{"compound": "β-copper(I) thiocyanate", "space_group": "P63mc", "system": "p-type conduction", "method": "HSE06+SOC", "S (300 K, doping 1e+18 cm⁻³) [uV/K]": 533, "S (300 K, doping 1e+19 cm⁻³) [uV/K]": 337, "S (300 K, doping 1e+20 cm⁻³) [uV/K]": 159, "S (300 K, doping 1e+21 cm⁻³) [uV/K]": 48}
{"compound": "Np2AmO6", "space_group": "P-3m1", "method": "r2SCAN+U", "worst-axis resistivity scaling figure of merit ρ0 × λ [×10⁻¹⁶ Ω m²]": 374, "transport spin polarization [%]": 100}
{"compound": "AgCuIn2Te4", "space_group": "I-4", "method": "r2SCAN+SOC", "remark": "The undoped crystal's own electrons and holes change the coefficient by 10 μV/K or more up to 10¹⁸ per cm³ at 600 K and up to 10¹⁹ at 900 K, and the second set's often at heavier doping and lower temperature too. Those values, of which some even have their sign reversed, hang on the gap, and on giving electrons and holes the same relaxation time. r2SCAN usually makes a gap too narrow. HSE06 gives these bands a gap of 0.75 eV", "σa/τ (undoped, 300 K) [×10¹⁸ per Ω m s]": 0.0035, "σa/τ (undoped, 600 K) [×10¹⁸ per Ω m s]": 0.15, "σa/τ (undoped, 900 K) [×10¹⁸ per Ω m s]": 0.64, "intrinsic c-axis conductivity normalised by the relaxation time τ at 300 K [×10¹⁸ per Ω m s]": 0.0032, "intrinsic c-axis conductivity normalised by the relaxation time τ at 600 K [×10¹⁸ per Ω m s]": 0.14, "intrinsic c-axis conductivity normalised by the relaxation time τ at 900 K [×10¹⁸ per Ω m s]": 0.57}
{"compound": "zinc gallate", "space_group": "Imma", "system": "interstitial Zn diffusion, ion charge: 2, path: the easiest that leads in all three directions", "method": "r2SCAN on a learned potential's paths", "migration barrier Em for 3D percolation [eV]": 0.86}
{"compound": "TiPoO4", "space_group": "C2/c", "method": "r2SCANh", "calculated minimum direct energy gap [eV]": 3.63, "mass density [g/cm3]": 7.56}
{"compound": "CaMnSn", "space_group": "P4/nmm", "method": "r²SCAN", "vibrational contribution to the free energy at 50 K [meV per atom]": 25, "vibrational contribution to the free energy at 100 K [meV per atom]": 21, "vibrational contribution to the free energy at 200 K [meV per atom]": -1, "vibrational contribution to the free energy at 298 K [meV per atom]": -34, "vibrational contribution to the free energy at 600 K [meV per atom]": -180, "vibrational contribution to the free energy at 1000 K [meV per atom]": -432}
{"compound": "amorphous Ni65Ta30B5", "method": "r²SCAN", "remark": "a learned potential made the glass; some cells are partly ordered", "harmonic vibrational heat capacity per unit mass at 100 K [J/g·K]": 0.157, "harmonic vibrational heat capacity per unit mass at 150 K [J/g·K]": 0.202, "harmonic vibrational heat capacity per unit mass at 200 K [J/g·K]": 0.226, "harmonic vibrational heat capacity per unit mass at 250 K [J/g·K]": 0.239, "harmonic vibrational heat capacity per unit mass at 300 K [J/g·K]": 0.247, "harmonic vibrational heat capacity per unit mass at 400 K [J/g·K]": 0.255}
{"compound": "SrCa3SiGeO8", "space_group": "C2", "method": "PBEsol", "ε(0)": 9.3}